Calculated properties

tetragonal Sn4O(PO4)2 in I-42m
functional: r²SCAN+rVV10
bulk modulus B0: 28 GPa

tetragonal CsLiHgSe2 in I-4m2
functional: PBEsol
average electron effective mass: 0.14 m_0

rhombohedral Rb3Au3P2 in R-3m
functional: full matrix elements in PBEsol, on HSE06's bands
hole mobility μh (full matrix elements): 10 cm²/Vs

LiGaCl4 in P21/c
functional: r2SCAN
rms atomic displacement of lithium per Cartesian direction at 0 K: 0.116 Å
rms atomic displacement of gallium per Cartesian direction at 0 K: 0.052 Å
rms atomic displacement of chlorine per Cartesian direction at 0 K: 0.069 Å

La3Sb2Te in P-3m1
functional: r²SCAN+rVV10
rigidity modulus: 32.4 GPa
Young modulus: 82.0 GPa
Poisson's ratio σ: 0.26
crystallographic density Dx: 6.32 g/cc
bulk modulus under hydrostatic loading: 58.2 GPa
AU: 1.9

Ta0.69Ti0.21Zr0.1 amorphous alloy
functional: r2SCAN
remark: a learned potential made the glass; some cells are partly ordered
mass density ρm: 12.8 g/cc

monoclinic KMoO3F in P2_1/m
functional: r2SCAN
dNN(Mo–O): 1.71 Å
dNN(Mo–F): 2.09 Å
dNN(K–F): 2.60 Å

NaPTeO5 in P-1
functional: r2SCAN
volume per atom: 13 Å³/atom

tetragonal TaNi12Ga3 in P4/mmm
functional: r2SCAN
plasma frequency: 2.28 eV
root-mean-square Fermi velocity: 2.12 ×10⁵ m/s
figure of merit ρ0λ: 24.8 ×10⁻¹⁶ Ω m²
smallest intraband plasma frequency: 1.70 eV
ħω_p (max): 2.51 eV
product of bulk resistivity and mean free path (ρ0λ) along the optimal axis: 20.3 ×10⁻¹⁶ Ω m²

Hf2N2S(0001) covered by Zr2N2S(0001)
functional: r²SCAN+rVV10
work per unit area to separate the interface into two free surfaces: 3.35 J m-2
shortest film–substrate distance: 2.17 Å
interfacial dipole: -0.45 eV

tetragonal Li10Rh2H7 in P4/mmm
functional: r2SCAN
formation energy: -0.3 eV/atom

triclinic PdAuCuSn in P-1
functional: PBEsol
volume per atom: 16 Å³/atom